First-principles data

crystal	space group	system	theory	remark	result	lab value
monoclinic Y₄GeAs₂S	P2/m, No. 10	-	r2SCAN meta-GGA	-	states at the Fermi level 0.12 per eV per atom	-
SrCaZnP2	Cmc21	-	HSE06 + SOC	-	undoped Seebeck coefficient (600 K) 72 μV/K	-
Hf3CrAl3Ge2	P-62m	-	r2SCAN meta-GGA	-	theoretical band gap 0.00 eV	-
Ba2Sc2(B2O5)(BO3)2	C2/c	Ba vacancy, in the growth that favours it most	r²SCAN with HSE06 band edges	further charges may be stable	formation energy with Fermi level in mid gap 1.06 eV	-
Al2Tl2OSe3	P3m1	-	r2SCAN meta-GGA	-	hole mass (harmonic mean over directions) 0.663 m_e	-
Ruddlesden–Popper gadolinium titanium oxysulfide	-	-	HSE06 hybrid DFT	-	theoretical least direct gap 1.98 eV; theoretical band gap with spin-orbit coupling 1.91 eV	optical gap 2.1 eV
2H-tungsten diselenide	P6₃/mmc, No. 194	vacancy–N defect pair (Vac(Se)–N(Se))	HSE06 hybrid DFT	another spin is within 0.1 eV	net spin moment (charge -1) 0 μB	-
rhombohedral Sc₂AlCrS₆	R3, No. 146	-	r2SCAN meta-GGA	-	elastic constant (C15) -5.1 GPa	-